DFT results

Within r2SCAN+rVV10, Si-Al-Zr-B-O-N glass (cation ratio Si:Al:Zr:B = 61:15:13:11, N/(N+O) = 0.45) (remark: a learned potential made the glass) is found to have an average Born effective charge of Al of 2.85 e, an average Born effective charge of B of 2.12 e, an average Born effective charge of N of -2.31 e, an average Born effective charge of O of -1.99 e, an average Born effective charge of Si of 3.32 e and an average Born effective charge of Zr of 4.47 e.

Cu<sub>3</sub>Cr<sub>4</sub>S<sub>8</sub> (space group #160) was studied in r2SCAN meta-GGA, where its volume scaling exponent of the magnetic moment equals 0.60 and its K equals 85.9 GPa.